DFT results

HoTbNa<sub>2</sub>S<sub>4</sub> (space group P2/m, #10) by r²SCAN shifted to the HSE06 gap -> refractive index at 589 nm (perpendicular to the ab plane) 2.23, refractive index at 589 nm (along b) 2.37, refractive index at 589 nm (along a) 2.37
PdAg<sub>2</sub>SrF<sub>6</sub> (space group P2<sub>1</sub>/c, #14) by r²SCAN shifted to the HSE06 gap -> refractive index at 589 nm (along b) 1.76, refractive index at 589 nm (at 29° from c) 1.78, refractive index at 589 nm (at 38° from a) 1.92
C6H6BrNO2 (space group P21/c) by r²SCAN+rVV10 shifted to the HSE06 gap -> refractive index at 589 nm (nearly perpendicular to the bc plane) 1.58, refractive index at 589 nm (along b) 1.92, refractive index at 589 nm (at 8° from c) 1.97
TlNaK<sub>2</sub>O<sub>3</sub> (space group P2<sub>1</sub>/c, #14) by r²SCAN shifted to the HSE06 gap -> refractive index at 589 nm (at 30° from a) 1.90, refractive index at 589 nm (along b) 1.96, refractive index at 589 nm (at 36° from c) 2.00
V<sub>2</sub>Ni<sub>2</sub>SrO<sub>8</sub> (space group R-3, #148) by r²SCAN+U shifted to the HSE06 gap -> refractive index at 589 nm (across c) 2.17, refractive index at 589 nm (along c) 2.19
IrK<sub>3</sub>Cl<sub>7</sub> (space group Cm, #8) by r²SCAN+rVV10 shifted to the HSE06 gap -> refractive index at 589 nm (at 27° from a) 1.68, refractive index at 589 nm (along b) 1.68, refractive index at 589 nm (at 43° from c) 2.81
Mg2Mn3O8 (space group Pmn21) by r²SCAN+U shifted to the HSE06 gap -> refractive index at 589 nm (along a) 2.41, refractive index at 589 nm (along b) 2.41, refractive index at 589 nm (along c) 2.18
IrTlNa<sub>2</sub>Cl<sub>8</sub> (space group P2/m, #10) by r²SCAN+rVV10 shifted to the HSE06 gap -> refractive index at 589 nm (at 27° from c) 2.03, refractive index at 589 nm (at 30° from a) 2.16, refractive index at 589 nm (along b) 2.70
TcUCr<sub>2</sub>O<sub>8</sub> (space group Cmmm, #65) by r²SCAN+U shifted to the HSE06 gap -> refractive index at 589 nm (along a) 3.35, refractive index at 589 nm (along b) 2.94, refractive index at 589 nm (along c) 3.55
C<sub>6</sub>H<sub>14</sub>ClNO<sub>3</sub>Zn (space group P-1, #2) by r²SCAN+rVV10 shifted to the HSE06 gap -> refractive index at 589 nm (nearly perpendicular to the bc plane) 1.61, refractive index at 589 nm (at 5° from b) 1.62, refractive index at 589 nm (at 4° from c) 1.65
baddeleyite-type niobium(V) oxynitride (space group P2<sub>1</sub>/c, #14) by r²SCAN shifted to the HSE06 gap -> refractive index at 589 nm (nearly perpendicular to the bc plane) 2.99, refractive index at 589 nm (at 9° from c) 3.08, refractive index at 589 nm (along b) 3.26
LaPoF (space group P6<sub>3</sub>/mmc, #194) by r²SCAN shifted to the HSE06 gap -> refractive index at 589 nm (across c) 3.03, refractive index at 589 nm (along c) 3.46
Zn<sub>2</sub>MgBr<sub>6</sub> (space group C2/c, #15) by r²SCAN+rVV10 shifted to the HSE06 gap -> refractive index at 589 nm (nearly perpendicular to the bc plane) 1.94, refractive index at 589 nm (along b) 1.95, refractive index at 589 nm (at 10° from c) 1.95
Zn<sub>2</sub>Sr<sub>2</sub>O<sub>2</sub>TeSe (space group P3m1, #156) by r²SCAN shifted to the HSE06 gap -> refractive index at 589 nm (across c) 2.46, refractive index at 589 nm (along c) 2.22
dipotassium disulfide (K<sub>2</sub>S<sub>2</sub>) (space group P6<sub>3</sub>/mmc, #194) by r²SCAN+rVV10 shifted to the HSE06 gap -> refractive index at 589 nm (across c) 1.78, refractive index at 589 nm (along c) 2.11
VCa<sub>2</sub>BaF<sub>8</sub> (space group P2/m, #10) by r²SCAN+U shifted to the HSE06 gap -> refractive index at 589 nm (at 39° from a) 1.52, refractive index at 589 nm (at 43° from c) 1.52, refractive index at 589 nm (along b) 1.53
Mg2VCl6 (space group C2/m) by r²SCAN+U+rVV10 shifted to the HSE06 gap -> refractive index at 589 nm (at 36° from c) 1.74, refractive index at 589 nm (at 49° from a) 1.78, refractive index at 589 nm (along b) 1.78
AgLaCaSe<sub>2</sub>S (space group Cmcm, #63) by r²SCAN+rVV10 shifted to the HSE06 gap -> refractive index at 589 nm (along a) 2.84, refractive index at 589 nm (along b) 2.87, refractive index at 589 nm (along c) 2.78
manganese silicon telluride (Mn<sub>3</sub>Si<sub>2</sub>Te<sub>6</sub>) (space group P-31c, #163) by r²SCAN+rVV10 shifted to the HSE06 gap -> refractive index at 589 nm (across c) 4.02, refractive index at 589 nm (along c) 3.70
TbSm<sub>2</sub>K<sub>3</sub>Se<sub>6</sub> (space group C2/m, #12) by r²SCAN+rVV10 shifted to the HSE06 gap -> refractive index at 589 nm (perpendicular to the ab plane) 2.32, refractive index at 589 nm (along b) 2.50, refractive index at 589 nm (along a) 2.50
MoScBa<sub>2</sub>O<sub>6</sub> (space group I4/mmm, #139) by r²SCAN+U shifted to the HSE06 gap -> refractive index at 589 nm (across c) 2.36, refractive index at 589 nm (along c) 2.41
Pb<sub>2</sub>NaICl<sub>4</sub> (space group C2/m, #12) by r²SCAN shifted to the HSE06 gap + spin-orbit coupling -> refractive index at 589 nm (at 23° from c) 2.19, refractive index at 589 nm (along b) 2.52, refractive index at 589 nm (at 44° from a) 2.62
Nd<sub>3</sub>LiSiS<sub>7</sub> (space group P6<sub>3</sub>, #173) by r²SCAN shifted to the HSE06 gap -> refractive index at 589 nm (across c) 2.64, refractive index at 589 nm (along c) 2.62
InMgSb (space group Pnma, #62) by r²SCAN+rVV10 shifted to the HSE06 gap -> refractive index at 589 nm (along a) 5.03, refractive index at 589 nm (along b) 4.16, refractive index at 589 nm (along c) 5.81
C11H11N3O2S (space group P-1) by r²SCAN+rVV10 shifted to the HSE06 gap -> refractive index at 589 nm (at 16° from b) 1.73, refractive index at 589 nm (at 46° from a) 1.79, refractive index at 589 nm (at 44° from c) 1.89
MgAs<sub>4</sub> (space group P4<sub>1</sub>2<sub>1</sub>2, #92) by r²SCAN shifted to the HSE06 gap -> refractive index at 589 nm (across c) 4.06, refractive index at 589 nm (along c) 3.95
Ba2Gd2Si4O13 (space group C2/c) by r²SCAN shifted to the HSE06 gap -> refractive index at 589 nm (at 27° from a) 1.73, refractive index at 589 nm (at 13° from c) 1.74, refractive index at 589 nm (along b) 1.75
C<sub>18</sub>H<sub>12</sub>N<sub>2</sub>NiO<sub>4</sub> (space group C2/m, #12) by r²SCAN+rVV10 shifted to the HSE06 gap -> refractive index at 589 nm (at 12° from a) 1.62, refractive index at 589 nm (along b) 1.83, refractive index at 589 nm (at 13° from c) 1.93
GaAuTe (space group P2<sub>1</sub>/c, #14) by r²SCAN+rVV10 shifted to the HSE06 gap -> refractive index at 589 nm (perpendicular to the ab plane) 3.97, refractive index at 589 nm (along b) 5.62, refractive index at 589 nm (along a) 5.90
Na2YPuO6 (space group R3) by r²SCAN shifted to the HSE06 gap -> refractive index at 589 nm (across c) 2.24, refractive index at 589 nm (along c) 2.25
HfTl<sub>2</sub>I<sub>4</sub>Br<sub>2</sub> (space group C2/m, #12) by r²SCAN+rVV10 shifted to the HSE06 gap -> refractive index at 589 nm (at 22° from a) 2.39, refractive index at 589 nm (along b) 2.45, refractive index at 589 nm (at 17° from c) 2.50
LaMgB3O7 (space group Cmme) by r²SCAN shifted to the HSE06 gap -> refractive index at 589 nm (along a) 1.83, refractive index at 589 nm (along b) 1.79, refractive index at 589 nm (along c) 1.80